Holes in ZnGeAsP (space group R3m) was studied in r2SCAN with spin–orbit coupling (remark: The undoped crystal's own electrons and holes change the coefficient by 10 μV/K or more up to 10²⁰ per cm³ at 300 K, up to 10²⁰ at 600 K and up to 10²⁰ at 900 K, and the second set's often at heavier doping and lower temperature too. Those values, of which some even have their sign reversed, hang on the overlap, and on giving electrons and holes the same relaxation time. r2SCAN can close a real gap. HSE06 gives these bands a gap of 0.04 eV), where its maximum PF/τ at 600 K with a Seebeck coefficient of at least 100 μV/K in magnitude equals 20 ×10¹⁰ W/(m K² s) and its maximum PF/τ at 900 K with a Seebeck coefficient of at least 100 μV/K in magnitude equals 31 ×10¹⁰ W/(m K² s).
A pair made of a scandium-for-gallium substitution and an oxygen-for-nitrogen substitution in GaN was studied in r2SCAN meta-GGA, where its ΔE relative to the closest pair (lowest found, q = +1, d = 3.23 Å) equals 0.38 eV, its ΔE relative to the closest pair (lowest found, q = +1, d = 3.73 Å) equals 0.36 eV, its ΔE relative to the closest pair (lowest found, q = +1, d = 3.74 Å) equals 0.35 eV and its ΔE relative to the closest pair (lowest found, q = +1, d = 4.54 Å) equals 0.35 eV.
Within r2SCAN+rVV10, Ca4GaN (space group Cmcm) is found to have a Vzz(Ga) of -4.46 ×10²¹ V/m², an asymmetry parameter of the electric field gradient at Ga of 0.61, a size of the Ga NMR quadrupolar coupling CQ of 18.5 MHz, a highest ν_NQR(Ga) of 9.79 MHz, a Vzz(N) of -0.80 ×10²¹ V/m² and an asymmetry parameter of the electric field gradient at N of 0.53.
Within DFT-LDA, NbW3S4Se4 (space group P-6m2) is found to have a calculated Eg of 0.00 eV.
KNa4SnSb3 (space group P21/c) was studied in r2SCAN+rVV10, where its effective mass of holes in the b direction equals 0.35 m0, its m* of holes at 17° from the a-axis equals 1.3 m0 and its hole effective mass at 17 degrees from the direction perpendicular to the ab plane equals 2.5 m0.
CaCuIn (space group Pnma) was studied in r2SCAN meta-GGA, where its reflectivity (450 nm) equals 62 %, its reflectivity (550 nm) equals 63 %, its reflectivity (633 nm) equals 63 % and its reflectivity (650 nm) equals 62 %.
crystalline W3Ti on amorphous ZrO2 with 2 O/nm² between them was studied in r2SCAN with HSE06 band edges (remark: a learned potential made the glass; doubtful), where its Schottky barrier to the valence band equals 3.97 eV.
Within MACE-MPA-0 (machine-learned potential), Nb5Mo (space group P-3m1) is found to have a lowest Γ-point phonon frequency excluding acoustic modes (imaginary reported as negative) of 139.4 cm⁻¹.
Within PET-OMat-S+D3(BJ) (machine-learned potential), CsZnSb (space group P-6m2) is found to have a lowest Γ-point phonon frequency excluding acoustic modes (imaginary reported as negative) of 55.21 cm⁻¹, a κl,avg (300 K) of 2.029 W/mK, a lattice thermal conductivity perpendicular to the c axis at 300 K of 2.495 W/mK, a phonon thermal conductivity along the c-axis at 300 K of 1.098 W/mK and an isotopically pure lattice thermal conductivity κ_pure at 300 K, averaged over x, y and z of 2.062 W/mK.
Within r2SCAN meta-GGA, KCuCdF6 (space group Imma) is found to have an occupation n_3p per K atom of 6.0, a band center ε_3p − E_VBM of occupied K states of -9.90 eV, an occupation n_3d per Cu atom of 8.7, a band center ε_3d − E_VBM of occupied Cu states of -3.45 eV, an occupation n_4d per Cd atom of 10 and a band center ε_4d − E_VBM of occupied Cd states of -5.17 eV.
BaPdZn2Ga (space group Imm2) was studied in r2SCAN meta-GGA, where its B0 equals 52 GPa.
Li4HfRuO6 (space group C2) was studied in r2SCAN shifted to the HSE06 gap, where its calculated blueshift of the absorption onset from the bandgap equals 0.20 eV, its direct absorption onset at α = 10 μm⁻¹ equals 2.30 eV, its absorption coefficient at 589 nm from direct transitions equals 4.0 per μm and its η_max of an ideal 0.5 μm thick solar cell (direct transitions only) equals 17.8 %.
Within DFT (PBEsol), K4BaSnSe2Te2 (space group Pm) is found to have an average volume per atom of 43.2 Å³/atom.
Within r2SCAN meta-GGA, Sc3SiS2 (space group Immm) (remark: metallic, and in good metals electrons carry most of the heat) is found to have an electronic part of the thermal conductivity at 300 K derived from the electrical resistivity via the W–F law of 42 W/mK, a bulk/shear modulus ratio of 1.43, a longitudinal speed of sound of 7.35 km/s, a vt of 4.43 km/s, a Debye velocity of 4.89 km/s, a Debye temperature of 549 K and a minimum lattice thermal conductivity κ_min of 1.3 W/mK.
Within phonons at Γ and the response to a field (r2SCAN), Ag2HgSiTe4 (space group Pmn21) is found to have a static dielectric constant εs (AMSET input) of 15.5 and an effective polar phonon energy of 9 meV.
Within r2SCAN meta-GGA, Sr2BiIn3O8 (space group R3m) (calculated at 600 K) is found to have a κL of 2.3 W/mK, an isotope-pure lattice thermal conductivity (LTC) of 2.3 W/mK, a lattice thermal conductivity at a grain size of 100 nm of 1.8 W/mK, a lattice contribution to the thermal diffusivity of 0.93 mm²/s, a heat capacity at constant volume (Cv) of 2.47 MJ/(m³ K) and a heat-capacity-weighted anharmonic phonon linewidth as a percentage of frequency of 5.8.
Sn4GeTe5 (space group I4) was studied in HSE06 hybrid DFT, where its calculated Eg equals 0.69 eV.
Within HSE06 hybrid DFT, the (10-10) Zr3IrRh2Zn3 surface (space group P-62m) (18.8 Å thick layer) is found to have a work function Φ of 3.81 eV.
Within r2SCAN meta-GGA, CoIrGe (space group Pnma) is found to have a μ0M of 0.45 T and a Fermi-level spin polarization of -42 %.
Within r2SCAN meta-GGA, a neutral strontium vacancy in SrNi2P2 (space group I4/mmm) (Sr-rich) is found to have an E_f (unrelaxed) of 3.54 eV and a change in total magnetic moment of 0.0 μB.
Within r2SCAN meta-GGA, the Al 2p core level of Sc2AlSi2 (space group P4/mbm) (reference: aluminium, in space group 225) is found to have a core-level binding energy referenced to the Fermi level of 72.94 eV, a core-level shift (CLS) of 0.24 eV, an initial-state contribution to the core-level shift of 0.07 eV and a final-state relaxation component of ΔBE of 0.17 eV.
Within DFT (PBEsol), the (101) Ba5CaMg4 surface (space group P4/mmm) (8.4 Å thick layer) is found to have a surface formation energy of 0.52 J/m².
TiRh5Ga2 (space group I4/mmm) was studied in r2SCAN meta-GGA, where its average volume per atom equals 13.8 Å³/atom.
Within r2SCAN meta-GGA, Ru2Ir3 (space group C2/c) is found to have a DOS at EF with SOC of 0.93 per eV per atom and a spin-orbit-corrected cohesive energy E_coh of 6.31 eV/atom.